[HSE06 hybrid DFT] Ti2C (space group Pnma), (100) surface, 9.9 Å film: computed bandgap energy = 0.00 eV